When Hf<sub>2</sub>FeCoPt<sub>2</sub>Al<sub>2</sub> (space group P-4m2, No. 115) is calculated with DFT (r2SCAN), the electric field gradient (EFG) V<sub>zz</sub> at cobalt nuclei is -0.31 ×10²¹ V/m².
When C<sub>15</sub>H<sub>15</sub>NO<sub>4</sub>S (space group P-1, No. 2) is calculated with r²SCAN+rVV10, the electric field gradient (EFG) V<sub>zz</sub> at nitrogen nuclei is -7.34 ×10²¹ V/m², the N-site field-gradient asymmetry parameter is 0.32, the N quadrupolar coupling constant C<sub>Q</sub> (absolute value) is 3.63 MHz, the highest NQR transition frequency for N is 3.01 MHz, the electric field gradient (EFG) V<sub>zz</sub> at sulfur nuclei is 7.92 ×10²¹ V/m² and the S-site field-gradient asymmetry parameter is 0.15.
When Cr2MnC2 (space group Cmcm) is calculated with DFT (r2SCAN), the electric field gradient (EFG) V<sub>zz</sub> at chromium nuclei is 1.02 ×10²¹ V/m², the Cr-site field-gradient asymmetry parameter is 0.97, the Cr quadrupolar coupling constant C<sub>Q</sub> (absolute value) is 3.68 MHz, the highest NQR transition frequency for Cr is 2.11 MHz, the electric field gradient (EFG) V<sub>zz</sub> at manganese nuclei is -1.33 ×10²¹ V/m² and the Mn-site field-gradient asymmetry parameter is 0.21.
When La2Al2Ge2C (space group C2/m) is calculated with DFT (r2SCAN), the electric field gradient (EFG) V<sub>zz</sub> at carbon nuclei is 0.22 ×10²¹ V/m² and the C-site field-gradient asymmetry parameter is 0.01.
We ran DFT (r2SCAN) on Ba<sub>2</sub>In<sub>6</sub>Ga<sub>3</sub> (space group P-62m, No. 189) and found that its electric field gradient (EFG) V<sub>zz</sub> at barium nuclei is 0.96 ×10²¹ V/m², its Ba-site field-gradient asymmetry parameter is 0.00, its Ba quadrupolar coupling constant C<sub>Q</sub> (absolute value) is 5.48 MHz, its highest NQR transition frequency for Ba is 2.74 MHz, its electric field gradient (EFG) V<sub>zz</sub> at gallium nuclei is -0.96 ×10²¹ V/m² and its Ga-site field-gradient asymmetry parameter is 0.77.
When LaEuCuO<sub>4</sub> (space group I4mm, No. 107) is calculated with r²SCAN+U, the electric field gradient (EFG) V<sub>zz</sub> at lanthanum nuclei is -3.58 ×10²¹ V/m², the La-site field-gradient asymmetry parameter is 0.01, the La quadrupolar coupling constant C<sub>Q</sub> (absolute value) is 17.9 MHz, the highest NQR transition frequency for La is 3.83 MHz, the electric field gradient (EFG) V<sub>zz</sub> at copper nuclei is -5.73 ×10²¹ V/m² and the Cu-site field-gradient asymmetry parameter is 0.00.
We ran DFT (r2SCAN) on Nb<sub>5</sub>VIr<sub>2</sub> (space group P-4m2, No. 115) and found that its electric field gradient (EFG) V<sub>zz</sub> at vanadium nuclei is -0.85 ×10²¹ V/m², its V-site field-gradient asymmetry parameter is 0.00, its V quadrupolar coupling constant C<sub>Q</sub> (absolute value) is 1.07 MHz and its highest NQR transition frequency for V is 0.230 MHz.
We ran r²SCAN+rVV10 on Cu<sub>2</sub>VSe<sub>4</sub> (space group P-42m, No. 111) and found that its electric field gradient (EFG) V<sub>zz</sub> at copper nuclei is -1.10 ×10²¹ V/m², its Cu-site field-gradient asymmetry parameter is 0.28, its Cu quadrupolar coupling constant C<sub>Q</sub> (absolute value) is 5.87 MHz, its highest NQR transition frequency for Cu is 2.97 MHz, its electric field gradient (EFG) V<sub>zz</sub> at vanadium nuclei is -0.66 ×10²¹ V/m² and its V-site field-gradient asymmetry parameter is 0.00.
We ran DFT (r2SCAN) on La<sub>2</sub>BiAsO<sub>6</sub> (space group Cmc2<sub>1</sub>, No. 36) and found that its electric field gradient (EFG) V<sub>zz</sub> at lanthanum nuclei is 19.6 ×10²¹ V/m², its La-site field-gradient asymmetry parameter is 0.96, its La quadrupolar coupling constant C<sub>Q</sub> (absolute value) is 97.5 MHz, its highest NQR transition frequency for La is 18.8 MHz, its electric field gradient (EFG) V<sub>zz</sub> at bismuth nuclei is -25.2 ×10²¹ V/m² and its Bi-site field-gradient asymmetry parameter is 0.79.
We ran DFT (r2SCAN) on Ti<sub>2</sub>Ta<sub>4</sub>Nb (space group P-1, No. 2) and found that its electric field gradient (EFG) V<sub>zz</sub> at titanium nuclei is -1.87 ×10²¹ V/m², its Ti-site field-gradient asymmetry parameter is 0.71, its Ti quadrupolar coupling constant C<sub>Q</sub> (absolute value) is 11.2 MHz, its highest NQR transition frequency for Ti is 2.26 MHz, its electric field gradient (EFG) V<sub>zz</sub> at niobium nuclei is 2.87 ×10²¹ V/m² and its Nb-site field-gradient asymmetry parameter is 0.61.
We ran DFT (r2SCAN) on Y<sub>3</sub>Rh<sub>2</sub>AgIn<sub>3</sub> (space group P-62m, No. 189) and found that its electric field gradient (EFG) V<sub>zz</sub> at indium nuclei is -8.12 ×10²¹ V/m², its In-site field-gradient asymmetry parameter is 0.52, its In quadrupolar coupling constant C<sub>Q</sub> (absolute value) is 152 MHz and its highest NQR transition frequency for In is 24.7 MHz.
We ran r²SCAN+U on MnFe<sub>2</sub>(PO<sub>4</sub>)<sub>3</sub> (space group C2/c, No. 15) and found that its electric field gradient (EFG) V<sub>zz</sub> at manganese nuclei is 3.59 ×10²¹ V/m², its Mn-site field-gradient asymmetry parameter is 0.83, its Mn quadrupolar coupling constant C<sub>Q</sub> (absolute value) is 28.6 MHz, its highest NQR transition frequency for Mn is 7.78 MHz, its electric field gradient (EFG) V<sub>zz</sub> at iron nuclei is 4.84 ×10²¹ V/m² and its Fe-site field-gradient asymmetry parameter is 0.70.
When BaAg<sub>2</sub>F<sub>5</sub> (space group C2/m, No. 12) is calculated with r²SCAN+rVV10, the electric field gradient (EFG) V<sub>zz</sub> at silver nuclei is -4.88 ×10²¹ V/m², the Ag-site field-gradient asymmetry parameter is 0.53, the electric field gradient (EFG) V<sub>zz</sub> at barium nuclei is 1.67 ×10²¹ V/m², the Ba-site field-gradient asymmetry parameter is 0.40, the Ba quadrupolar coupling constant C<sub>Q</sub> (absolute value) is 9.51 MHz and the highest NQR transition frequency for Ba is 4.88 MHz.
We ran r²SCAN+U on Tl<sub>2</sub>NpO<sub>2</sub>Cl<sub>4</sub> (space group C2/m, No. 12) and found that its electric field gradient (EFG) V<sub>zz</sub> at chlorine nuclei is -6.44 ×10²¹ V/m², its Cl-site field-gradient asymmetry parameter is 0.58, its Cl quadrupolar coupling constant C<sub>Q</sub> (absolute value) is 12.7 MHz and its highest NQR transition frequency for Cl is 6.71 MHz.
When Pd<sub>2</sub>Cu<sub>3</sub>Ag (space group P4/mmm, No. 123) is calculated with DFT (r2SCAN), the electric field gradient (EFG) V<sub>zz</sub> at palladium nuclei is 0.77 ×10²¹ V/m², the Pd-site field-gradient asymmetry parameter is 0.00, the Pd quadrupolar coupling constant C<sub>Q</sub> (absolute value) is 12.3 MHz, the highest NQR transition frequency for Pd is 3.69 MHz, the electric field gradient (EFG) V<sub>zz</sub> at silver nuclei is -3.34 ×10²¹ V/m² and the Ag-site field-gradient asymmetry parameter is 0.00.
When Th<sub>3</sub>Pt<sub>4</sub> (space group R-3, No. 148) is calculated with DFT (r2SCAN), the electric field gradient (EFG) V<sub>zz</sub> at thorium nuclei is 13.2 ×10²¹ V/m², the Th quadrupolar coupling constant C<sub>Q</sub> (absolute value) is 994 MHz and the highest NQR transition frequency for Th is 279 MHz.
When Ca<sub>2</sub>Cu<sub>4</sub>ZnGa<sub>3</sub> (space group P-4m2, No. 115) is calculated with DFT (r2SCAN), the electric field gradient (EFG) V<sub>zz</sub> at calcium nuclei is 0.49 ×10²¹ V/m², the Ca-site field-gradient asymmetry parameter is 0.22, the Ca quadrupolar coupling constant C<sub>Q</sub> (absolute value) is 0.480 MHz, the highest NQR transition frequency for Ca is 0.102 MHz, the electric field gradient (EFG) V<sub>zz</sub> at zinc nuclei is 2.14 ×10²¹ V/m² and the Zn-site field-gradient asymmetry parameter is 0.00.
We ran DFT (r2SCAN) on ScPt<sub>2</sub> (space group C2/m, No. 12) and found that its electric field gradient (EFG) V<sub>zz</sub> at scandium nuclei is 1.84 ×10²¹ V/m², its Sc-site field-gradient asymmetry parameter is 0.42, its Sc quadrupolar coupling constant C<sub>Q</sub> (absolute value) is 9.80 MHz and its highest NQR transition frequency for Sc is 2.06 MHz.
We ran r²SCAN+rVV10 on the praseodymium indium chloride PrIn2Cl5 (space group Pnma, no. 62) and found that its electric field gradient (EFG) V<sub>zz</sub> at indium nuclei is -2.13 ×10²¹ V/m², its In-site field-gradient asymmetry parameter is 0.88, its In quadrupolar coupling constant C<sub>Q</sub> (absolute value) is 39.8 MHz and its highest NQR transition frequency for In is 6.20 MHz.
When Ti<sub>2</sub>Pd<sub>2</sub>GaBi (space group I-42d, No. 122) is calculated with DFT (r2SCAN), the electric field gradient (EFG) V<sub>zz</sub> at titanium nuclei is 1.97 ×10²¹ V/m², the Ti-site field-gradient asymmetry parameter is 0.88, the Ti quadrupolar coupling constant C<sub>Q</sub> (absolute value) is 11.8 MHz, the highest NQR transition frequency for Ti is 2.32 MHz, the electric field gradient (EFG) V<sub>zz</sub> at gallium nuclei is -1.37 ×10²¹ V/m² and the Ga-site field-gradient asymmetry parameter is 0.00.
We ran r²SCAN+rVV10 on LaAmI<sub>4</sub> (space group C2/c, No. 15) and found that its electric field gradient (EFG) V<sub>zz</sub> at lanthanum nuclei is -9.60 ×10²¹ V/m², its La-site field-gradient asymmetry parameter is 0.50, its La quadrupolar coupling constant C<sub>Q</sub> (absolute value) is 47.8 MHz and its highest NQR transition frequency for La is 9.98 MHz.
We ran r²SCAN+U on KPuSn<sub>2</sub>F<sub>8</sub> (space group P-1, No. 2) and found that its electric field gradient (EFG) V<sub>zz</sub> at potassium nuclei is -1.46 ×10²¹ V/m², its K-site field-gradient asymmetry parameter is 0.44, its K quadrupolar coupling constant C<sub>Q</sub> (absolute value) is 2.13 MHz, its highest NQR transition frequency for K is 1.10 MHz, its electric field gradient (EFG) V<sub>zz</sub> at tin nuclei is -22.0 ×10²¹ V/m² and its Sn-site field-gradient asymmetry parameter is 0.21.
We ran DFT (r2SCAN) on SrNi<sub>3</sub>Zn<sub>9</sub> (space group C2/m, No. 12) and found that its electric field gradient (EFG) V<sub>zz</sub> at strontium nuclei is 5.92 ×10²¹ V/m², its Sr-site field-gradient asymmetry parameter is 0.26, its Sr quadrupolar coupling constant C<sub>Q</sub> (absolute value) is 43.7 MHz and its highest NQR transition frequency for Sr is 7.23 MHz.
We ran DFT (r2SCAN) on RuRhPt (space group Imm2, No. 44) and found that its electric field gradient (EFG) V<sub>zz</sub> at ruthenium nuclei is -1.11 ×10²¹ V/m², its Ru quadrupolar coupling constant C<sub>Q</sub> (absolute value) is 12.4 MHz, its highest NQR transition frequency for Ru is 3.58 MHz and its electric field gradient (EFG) V<sub>zz</sub> at rhodium nuclei is -0.55 ×10²¹ V/m².